According to DFT-HSE06, the (110) surface of ScHfCo2 [P4/mmm] (4.4 Å film) has a N(E) within ~0.2 eV of EF of 0.423 states/eV per atom, a spin polarization near the Fermi level of -11.36 % and a largest single-site spin moment (m_max) of 1.658 μB.

According to BEEF-vdW, the (11-20) surface of Hf4InC2As [P-6m2] (8.3 Å film) has a N(E) within ~0.2 eV of EF of 0.490 states/eV per atom.

According to DFT (LDA), tetragonal TaRh4Al5 [P4/mmm, No. 123] (at the lattice parameters of TaNi4Al5) has a N(E) within ~0.2 eV of EF of 0.291 states/eV per atom.

According to AM05, tetragonal Pb4SbBiO [I4mm, No. 107] has a N(E) within ~0.2 eV of EF of 0.223 states/eV per atom.